Simulation summary

Task: estimate the r²SCAN result for O6Sr3Te [No. 14].
Answer: tellurium electric field gradient (Vzz) -1.05 ×10²¹ V/m² and EFG asymmetry (Te) 0.89

Q: What does r2SCAN+rVV10 give for CeI6Y2 [No. 12]?
A: The yttrium electric field gradient (Vzz) is -1.55 ×10²¹ V/m² and the EFG asymmetry (Y) is 0.67.

Task: estimate the r²SCAN result for Al3Zn2Zr3 [No. 63].
Answer: zinc electric field gradient (Vzz) 3.22 ×10²¹ V/m², EFG asymmetry (Zn) 0.43, Zn NQCC (absolute value) 9.49 MHz and frequency of the uppermost Zn NQR line 2.75 MHz

Task: estimate the r²SCAN result for AsB2Ta5 [No. 140].
Answer: boron electric field gradient (Vzz) 0.72 ×10²¹ V/m², EFG asymmetry (B) 0.25, B NQCC (absolute value) 0.711 MHz, frequency of the uppermost B NQR line 0.359 MHz, arsenic electric field gradient (Vzz) 7.04 ×10²¹ V/m² and EFG asymmetry (As) 0.00

Q: What does r²SCAN give for Si2Sr3Zn2 [No. 12]?
A: The zinc electric field gradient (Vzz) is 10.3 ×10²¹ V/m², the EFG asymmetry (Zn) is 0.39, the Zn NQCC (absolute value) is 30.3 MHz, the frequency of the uppermost Zn NQR line is 8.85 MHz, the silicon electric field gradient (Vzz) is 3.42 ×10²¹ V/m² and the EFG asymmetry (Si) is 0.33.

Q: What does r²SCAN give for BaCuS2ScSe [No. 63]?
A: The barium electric field gradient (Vzz) is -3.78 ×10²¹ V/m², the EFG asymmetry (Ba) is 0.16, the Ba NQCC (absolute value) is 21.6 MHz, the frequency of the uppermost Ba NQR line is 10.8 MHz, the copper electric field gradient (Vzz) is -1.61 ×10²¹ V/m² and the EFG asymmetry (Cu) is 1.

Task: estimate the r²SCAN result for Ca2CdN2 [No. 139].
Answer: calcium electric field gradient (Vzz) 4.83 ×10²¹ V/m², EFG asymmetry (Ca) 0.00, Ca NQCC (absolute value) 4.76 MHz, frequency of the uppermost Ca NQR line 1.02 MHz, cadmium electric field gradient (Vzz) -38.7 ×10²¹ V/m² and EFG asymmetry (Cd) 0.00

Q: What does r2SCAN+U give for CuGe4Lu2O12 [No. 2]?
A: The lutetium electric field gradient (Vzz) is -17.5 ×10²¹ V/m², the EFG asymmetry (Lu) is 0.63, the Lu NQCC (absolute value) is 1480 MHz, the frequency of the uppermost Lu NQR line is 304 MHz, the copper electric field gradient (Vzz) is -15.3 ×10²¹ V/m² and the EFG asymmetry (Cu) is 0.01.

Q: What does r²SCAN give for Zr2Rh4Ir2B [I4/mmm]?
A: The zirconium electric field gradient (Vzz) is 1.74 ×10²¹ V/m², the EFG asymmetry (Zr) is 0.00, the Zr NQCC (absolute value) is 7.41 MHz, the frequency of the uppermost Zr NQR line is 2.22 MHz and the EFG asymmetry (Rh) is 0.56.

Task: estimate the r²SCAN result for Al4BaFe [No. 51].
Answer: barium electric field gradient (Vzz) -6.35 ×10²¹ V/m², EFG asymmetry (Ba) 0.17, Ba NQCC (absolute value) 36.3 MHz, frequency of the uppermost Ba NQR line 18.2 MHz, iron electric field gradient (Vzz) 4.24 ×10²¹ V/m² and EFG asymmetry (Fe) 0.66

Q: What does r²SCAN give for NiPd6Al [Cmmm]?
A: The nickel electric field gradient (Vzz) is -2.65 ×10²¹ V/m², the EFG asymmetry (Ni) is 0.64, the Ni NQCC (absolute value) is 10.4 MHz, the frequency of the uppermost Ni NQR line is 5.52 MHz, the aluminum electric field gradient (Vzz) is 2.04 ×10²¹ V/m² and the EFG asymmetry (Al) is 0.18.

Task: estimate the r²SCAN result for CuFe3Ti4 [No. 123].
Answer: copper electric field gradient (Vzz) -1.78 ×10²¹ V/m², EFG asymmetry (Cu) 0.00, Cu NQCC (absolute value) 9.49 MHz and frequency of the uppermost Cu NQR line 4.74 MHz

Q: What does r²SCAN give for AgRh2Si [No. 123]?
A: The rhodium electric field gradient (Vzz) is 0.92 ×10²¹ V/m², the EFG asymmetry (Rh) is 0.00, the silver electric field gradient (Vzz) is 2.98 ×10²¹ V/m², the EFG asymmetry (Ag) is 0.00, the silicon electric field gradient (Vzz) is -1.80 ×10²¹ V/m² and the EFG asymmetry (Si) is 0.00.

Task: estimate the r2SCAN+rVV10 result for Bi2PdRhSr2 [No. 72].
Answer: strontium electric field gradient (Vzz) 0.62 ×10²¹ V/m², EFG asymmetry (Sr) 0.64, Sr NQCC (absolute value) 4.56 MHz, frequency of the uppermost Sr NQR line 0.735 MHz, rhodium electric field gradient (Vzz) 3.39 ×10²¹ V/m² and EFG asymmetry (Rh) 0.65

Task: estimate the r²SCAN result for C3InZr4 [No. 194].
Answer: indium electric field gradient (Vzz) -25.4 ×10²¹ V/m², EFG asymmetry (In) 0.00, In NQCC (absolute value) 475 MHz and frequency of the uppermost In NQR line 79.1 MHz

Task: estimate the r²SCAN result for InMo2O7F [P2/c].
Answer: indium electric field gradient (Vzz) 1.93 ×10²¹ V/m², EFG asymmetry (In) 0.50, In NQCC (absolute value) 36.1 MHz, frequency of the uppermost In NQR line 5.89 MHz, molybdenum electric field gradient (Vzz) -10.3 ×10²¹ V/m² and EFG asymmetry (Mo) 0.94

Q: What does r2SCAN+rVV10 give for AgLi2S4V [No. 111]?
A: The vanadium electric field gradient (Vzz) is 1.38 ×10²¹ V/m², the EFG asymmetry (V) is 0.00, the V NQCC (absolute value) is 1.73 MHz, the frequency of the uppermost V NQR line is 0.371 MHz, the sulfur electric field gradient (Vzz) is 3.91 ×10²¹ V/m² and the EFG asymmetry (S) is 0.83.

Q: What does r2SCAN+rVV10 give for S3Sr2Yb [No. 164]?
A: The strontium electric field gradient (Vzz) is -1.13 ×10²¹ V/m², the EFG asymmetry (Sr) is 0.00, the Sr NQCC (absolute value) is 8.32 MHz and the frequency of the uppermost Sr NQR line is 1.39 MHz.

Q: What does r²SCAN give for RhZnZr4 [No. 123]?
A: The rhodium electric field gradient (Vzz) is -4.62 ×10²¹ V/m², the EFG asymmetry (Rh) is 0.00, the zinc electric field gradient (Vzz) is -1.40 ×10²¹ V/m², the EFG asymmetry (Zn) is 0.00, the Zn NQCC (absolute value) is 4.12 MHz and the frequency of the uppermost Zn NQR line is 1.23 MHz.

Task: estimate the r²SCAN result for Hf6PdGe2 [P-62m].
Answer: palladium electric field gradient (Vzz) 19.5 ×10²¹ V/m², EFG asymmetry (Pd) 0.00, Pd NQCC (absolute value) 311 MHz, frequency of the uppermost Pd NQR line 93.2 MHz, germanium electric field gradient (Vzz) 4.27 ×10²¹ V/m² and EFG asymmetry (Ge) 0.00

Task: estimate the r²SCAN result for AgAu3Mg2Y3 [No. 38].
Answer: magnesium electric field gradient (Vzz) 0.34 ×10²¹ V/m², EFG asymmetry (Mg) 0.47, Mg NQCC (absolute value) 1.62 MHz, frequency of the uppermost Mg NQR line 0.466 MHz, silver electric field gradient (Vzz) -3.20 ×10²¹ V/m² and EFG asymmetry (Ag) 0.87

Task: estimate the r²SCAN result for O3ScY [No. 185].
Answer: scandium electric field gradient (Vzz) -7.47 ×10²¹ V/m², EFG asymmetry (Sc) 0.01, Sc NQCC (absolute value) 39.8 MHz and frequency of the uppermost Sc NQR line 8.52 MHz

Task: estimate the r²SCAN result for O6PdSr2Y [No. 225].
Answer: strontium electric field gradient (Vzz) 0.00 ×10²¹ V/m², yttrium electric field gradient (Vzz) 0.00 ×10²¹ V/m², palladium electric field gradient (Vzz) 0.00 ×10²¹ V/m², oxygen electric field gradient (Vzz) 8.93 ×10²¹ V/m², EFG asymmetry (O) 0.00 and O NQCC (absolute value) 5.53 MHz

Q: What does r²SCAN give for C2K2MgO6 [No. 166]?
A: The potassium electric field gradient (Vzz) is 2.11 ×10²¹ V/m², the EFG asymmetry (K) is 0.00, the K NQCC (absolute value) is 3.07 MHz, the frequency of the uppermost K NQR line is 1.53 MHz, the magnesium electric field gradient (Vzz) is 0.55 ×10²¹ V/m² and the EFG asymmetry (Mg) is 0.00.

Task: estimate the r2SCAN+U result for szomolnokite (FeSO4·H2O) [No. 15].
Answer: iron electric field gradient (Vzz) 17.8 ×10²¹ V/m², EFG asymmetry (Fe) 0.17, hydrogen electric field gradient (Vzz) 3.35 ×10²¹ V/m², EFG asymmetry (H) 0.07, H NQCC (absolute value) 0.231 MHz and frequency of the uppermost H NQR line 0.178 MHz

Q: What does r2SCAN+rVV10 give for As2HfRa [No. 166]?
A: The radium electric field gradient (Vzz) is -28.4 ×10²¹ V/m², the EFG asymmetry (Ra) is 0.00, the hafnium electric field gradient (Vzz) is -2.12 ×10²¹ V/m², the EFG asymmetry (Hf) is 0.00, the Hf NQCC (absolute value) is 173 MHz and the frequency of the uppermost Hf NQR line is 37.0 MHz.

Q: What does r²SCAN give for Ca2LaAg3 [P4/mmm]?
A: The calcium electric field gradient (Vzz) is 0.22 ×10²¹ V/m², the EFG asymmetry (Ca) is 0.00, the Ca NQCC (absolute value) is 0.218 MHz, the frequency of the uppermost Ca NQR line is 0.047 MHz, the lanthanum electric field gradient (Vzz) is -5.54 ×10²¹ V/m² and the EFG asymmetry (La) is 0.00.

Q: What does r²SCAN give for Sr2ZnGa7 [P-4m2]?
A: The strontium electric field gradient (Vzz) is 2.14 ×10²¹ V/m², the EFG asymmetry (Sr) is 0.57, the Sr NQCC (absolute value) is 15.8 MHz, the frequency of the uppermost Sr NQR line is 2.56 MHz, the zinc electric field gradient (Vzz) is -4.40 ×10²¹ V/m² and the EFG asymmetry (Zn) is 0.00.

Task: estimate the r²SCAN result for Al16Os7Ti6 [No. 225].
Answer: titanium electric field gradient (Vzz) 5.13 ×10²¹ V/m², EFG asymmetry (Ti) 0.00, Ti NQCC (absolute value) 30.6 MHz and frequency of the uppermost Ti NQR line 6.57 MHz

Task: estimate the r²SCAN result for B2O6PbZn2 [No. 56].
Answer: boron electric field gradient (Vzz) 2.68 ×10²¹ V/m², EFG asymmetry (B) 0.10, B NQCC (absolute value) 2.63 MHz and frequency of the uppermost B NQR line 1.32 MHz

Task: estimate the r2SCAN+rVV10 result for AgHfRbTe3 [No. 11].
Answer: rubidium electric field gradient (Vzz) -1.85 ×10²¹ V/m², EFG asymmetry (Rb) 0.06, Rb NQCC (absolute value) 5.98 MHz, frequency of the uppermost Rb NQR line 2.99 MHz, silver electric field gradient (Vzz) -0.80 ×10²¹ V/m² and EFG asymmetry (Ag) 0.83

Task: estimate the r²SCAN result for CoTi2Zr [No. 123].
Answer: zirconium electric field gradient (Vzz) -2.98 ×10²¹ V/m², EFG asymmetry (Zr) 0.00, Zr NQCC (absolute value) 12.7 MHz, frequency of the uppermost Zr NQR line 3.81 MHz, titanium electric field gradient (Vzz) 1.65 ×10²¹ V/m² and EFG asymmetry (Ti) 0.00